DFT (PBEsol) gives pyrochlore lanthanum hafnium oxide in No. 227 a volume of the unit cell (Z = 8) of 1229 Å³.
DFT (PBEsol) predicts that monoclinic GaAlO3 has a unit cell volume of 202.1 Å³ and a number of formula units Z of 4.